Crystal & Symmetry & Method & Result \\
\hline
NbAlLu2O7 & Cm, #8 & GGA-PBEsol & unit cell volume (Z = 2) 309.8 Å³ \\
Tc2Ti2Ba3O11 & P2/m, #10 & r2SCAN+U & unit cell volume 226.4 Å³; number of atoms in the cell 18 \\
ordered Ga0.5Al0.5P0.25As0.75 & Cm, #8 & PET-OMat-S+D3(BJ) (machine-learned potential) & unit cell volume 354.4 Å³; number of atoms in the cell 16; volume per atom 22.15 Å³ \\
GaAl2As3 & R3, #146 & GFN1-xTB (tight binding) & unit cell volume (hexagonal axes) 807.1 Å³; number of atoms in the cell 36 \\
Al3PAsSb & P3m1 & r2SCAN+SOC & unit cell volume 144.7 Å³; number of atoms in the cell 6 \\
ScZr3C3 & Cm & r2SCAN+rVV10 & unit-cell volume (42 atoms) 626.2 Å³ \\
HgLiRbTe2 & I-4m2, #119 & optPBE-vdW & conventional cell volume 332.4 Å³; number of atoms in the cell 10 \\
Hg2Zn3Se4Te & R3m & HSE & volume of the unit cell (hexagonal axes) 804.3 Å³; number of atoms in the cell 30 \\
ordered Ba0.5Sr0.25Ca0.25S & P2/m, #10 & PET-MAD-S 1.6+D3(BJ) (machine-learned potential) & unit cell volume 229.2 Å³; number of atoms in the cell 8; volume per atom 28.65 Å³ \\
alpha-elemental tin & Fd-3m, #227 & DFT-LDA & unit-cell volume (8 atoms) 274.4 Å³; volume per atom 34.30 Å³ \\
wurtzite gallium(III) antimonide & P63mc, #186 & GGA-PBE & unit cell volume 119.9 Å³; number of formula units Z 2; volume per atom 29.97 Å³ \\
BiRbSe2 & R-3m, #166 & GGA-PBE & cell volume V (hexagonal axes, Z = 3) 396.8 Å³; volume per atom 33.07 Å³ \\